Simulation summary

Calculations on a hydrogen interstitial defect in Cu2HgSiSe4 [Pmn21] (optimal growth conditions for forming the defect) with r2SCAN with HSE06 band edges yield an E_form at the VBM (q = +1) of 0.93 eV and an E_form at the VBM (q = -1) of 2.46 eV. With DFT (r2SCAN), we obtain for InGaAs2 [Cm] a formation energy of -0.39 eV/atom. Calculations on a substitutional oxygen impurity at the nitrogen site paired with the nitrogen self-interstitial in wurtzite aluminium nitride [P63mc] with hybrid DFT (HSE06) (remark: the host may rearrange around O_N–N_i(+1)) yield a transition level ε(+1/0) measured from the VBM of 1.75 eV and a donor ionization energy (+1/0) of 3.85 eV. Calculations on La8O8Te3Se [P4/mmm] with DFT (r2SCAN) yield a ratio of bulk modulus to shear modulus of 2.88, a speed of sound (longitudinal) of 4.07 km/s, a transverse sound velocity of 1.98 km/s, a mean sound velocity v_m of 2.23 km/s, a Debye temperature θ_D of 236 K and a minimum lattice thermal conductivity of 0.57 W m-1 K-1. With DFT (r2SCAN), we obtain for Sr2Ag3 [Immm] a shear elastic modulus of 13.1 GPa, a tensile modulus of 35.6 GPa, a Poisson ratio (ν) of 0.36, a mass per unit volume of 6.03 g/cm3, a bulk modulus −V(∂P/∂V) of 40.6 GPa and a universal anisotropic index of 4.0. With DFT (r2SCAN), we obtain for Ni9Ge4B2 [I-42m] a shear elastic modulus of 52 GPa and a tensile modulus of 143 GPa. With DFT (r2SCAN), we obtain for BaSrCu2P2 [P-3m1] a shortest Cu–P bond length of 2.39 angstrom, a shortest Sr–P bond length of 3.19 angstrom and a shortest Ba–Cu bond length of 3.33 angstrom. With DFT (r2SCAN), we obtain for Bi12SnO20 [I23] an elastic modulus c11 of 126 GPa, an elastic modulus c12 of 27.0 GPa and an elastic modulus c44 of 26.1 GPa. Calculations on the CoF2(100)/LiOH(001) interface with r2SCAN+rVV10 with HSE06 band edges yield a hole barrier from CoF2 into LiOH of -1.78 eV and an electron barrier from LiOH into CoF2 of -3.00 eV. With DFT (r2SCAN), we obtain for SrAg2RhF8 [P2/m] a principal component of the electric field gradient at the rhodium site of -3.94 ×10²¹ V/m² and an EFG asymmetry parameter η at the Rh site of 0.65. Calculations on LaMg3Rh8 [R3m] with DFT (r2SCAN) yield a CIE 1976 lightness of 85, a color coordinate a* of -1, a CIELAB b* (+ yellow, − blue) of 5 and a CIELAB chroma of 5. With DFT (r2SCAN), we obtain for FePt2 [C2/m] a principal component of the electric field gradient at the iron site of 2.66 ×10²¹ V/m² and an EFG asymmetry parameter η at the Fe site of 0.29.